Computed values

trigonal RhCrF6 (P-31c, trigonal) by PBEsol -> CBM effective mass 1.70 mₑ
monoclinic Sc4Y3LaO12 (Pm, monoclinic) by r²SCAN -> CBM effective mass 2.40 mₑ
tetragonal SrCsP (P4/nmm, tetragonal) by r²SCAN -> CBM effective mass 0.28 mₑ
tetragonal BiBa5SbO2 (P4/mmm, tetragonal) by r²SCAN+rVV10 -> CBM effective mass 0.27 mₑ